First-principles data

Compound & Space group & Functional & Result \\
\hline
triclinic LiAgHgSnS$_3$Te & P1, no. 1 & PBEsol & cell volume 200.2 Å³; number of atoms in the cell 8; volume per atom 25.03 Å³ \\
orthorhombic Mg$_2$RhP & Amm2, no. 38 & r2SCAN & cell volume 136.3 Å³; number of atoms in the cell 8; volume per atom 17.04 Å³ \\
tetragonal Y$_4$ZnAl & P4/mmm, no. 123 & r2SCAN & cell volume 161.4 Å³; number of atoms in the cell 6 \\
rhombohedral ScGaN$_2$ & R-3m, no. 166 & WC & cell volume (hexagonal axes, 12 atoms) 125.2 Å³ \\
monoclinic Ba$_5$Zn$_2$ & C2/c, no. 15 & r2SCAN & cell volume 1340 Å³; number of formula units Z 4 \\
hexagonal YScH$_6$O$_6$ & P-6, no. 174 & PBE & cell volume 117.3 Å³; number of atoms in the cell 14 \\
orthorhombic InGaS$_3$ & Cmc2$_1$, no. 36 & r2SCAN+D3(BJ) & cell volume 445.2 Å³; number of formula units Z 4 \\
tetragonal GeSi$_5$N$_8$ & I-4, no. 82 & vdW-DF3-opt2 & cell volume 279.8 Å³; number of formula units Z 2 \\
Au3PdIn & P3m1 & PBEsol & cell volume (5 atoms) 95.81 Å³; volume per atom 19.16 Å³ \\
triclinic PtAl$_7$ & P-1, no. 2 & r2SCAN & cell volume (8 atoms) 122.9 Å³ \\
orthorhombic LaY$_2$ScP$_4$ & Imma, no. 74 & SOGGA11 & cell volume (Z = 4) 747.2 Å³ \\
Er1 Pd3 Si2 & No. 74 & r2SCAN & cell volume 392.4 Å³; number of atoms in the cell 24; volume per atom 16.35 Å³ \\